Task: estimate the r2SCAN+rVV10 result for Zn2SnSb2I2 (P-4m2).
Answer: total magnetic moment per formula unit 0.00 μB

Task: estimate the r²SCAN result for orthorhombic K₃RhO₂ (No. 62).
Answer: total magnetic moment per formula unit 0.00 μB

Task: estimate the PBEsol result for monoclinic TiNbCo₁₆ (No. 12) (remark: another spin order may be lower).
Answer: total magnetic moment per formula unit 20.18 μB

Q: What does PBE give for YMnGe (Pnma)?
A: The total magnetic moment per formula unit is 0.00 μB.

Q: What does r²SCAN give for orthorhombic Mn₇C₃ (No. 62)?
A: The total magnetic moment per formula unit is 0.00 μB.

Task: estimate the PBEsol+U result for rhombohedral CrAlCl₆ (No. 148) (remark: another spin order may be lower).
Answer: total magnetic moment per formula unit 3.00 μB

Task: estimate the r²SCAN result for tetragonal La₄YSn₃ (No. 140).
Answer: total magnetic moment per formula unit 1.71 μB

Task: estimate the PBEsol result for CuAl2-type CrSb2 (I4/mcm).
Answer: total magnetic moment per formula unit 1.88 μB

Task: estimate the optB88-vdW result for VWFe4 (F-43m) (remark: doubtful; another spin order may be lower).
Answer: total magnetic moment per formula unit 4.63 μB

Task: estimate the r²SCAN result for cubic Sr₃SnO₄ (No. 217).
Answer: total magnetic moment per formula unit 0.00 μB

Task: estimate the r²SCAN result for rhombohedral Co₃Zn (No. 166) (remark: another spin order may be lower).
Answer: total magnetic moment per formula unit 5.20 μB

Q: What does r2SCAN+rVV10 give for trigonal PbInPuCl₆ (No. 163)?
A: The total magnetic moment per formula unit is 5.00 μB.

Q: What does PBEsol give for FeHgSb2 (P-3m1) (remark: another spin order may be lower)?
A: The total magnetic moment per formula unit is 1.32 μB.

Q: What does r2SCAN+rVV10 give for monoclinic SrCaICl₃ (No. 4)?
A: The total magnetic moment per formula unit is 0.00 μB.

Q: What does r²SCAN give for TiWNi2B2 (Pmn21)?
A: The total magnetic moment per formula unit is 0.00 μB.

Task: estimate the r²SCAN result for tetragonal Rh₂Pd₂CdZn₃ (No. 123).
Answer: total magnetic moment per formula unit 0.00 μB

Q: What does PBE give for tetragonal Ca₂FeTaO₆ (No. 123) (remark: another spin order may be lower)?
A: The total magnetic moment per formula unit is 3.47 μB.

Task: estimate the r²SCAN result for Bi2IrO6 (P42/mnm).
Answer: total magnetic moment per formula unit 0.00 μB

Q: What does r²SCAN give for BaCo2Ga3 (Cmcm)?
A: The total magnetic moment per formula unit is 0.00 μB.

Task: estimate the PBE0 result for norsethite BaMg(CO₃)₂ (No. 167).
Answer: total magnetic moment per formula unit 0.00 μB

Task: estimate the r2SCAN+U result for monoclinic AgVF₅ (No. 15) (remark: the magnetic order is undecided).
Answer: total magnetic moment per formula unit 0.00 μB

Q: What does PBE0 give for double perovskite Ba₂YbTaO₆?
A: The total magnetic moment per formula unit is 1.0 μB.

Task: estimate the r2SCAN+rVV10 result for Cs4PdIBr (I212121).
Answer: total magnetic moment per formula unit 0.00 μB

Q: What does r2SCAN+rVV10 give for Sn5Se2I6 (C2/m)?
A: The total magnetic moment per formula unit is 0.00 μB.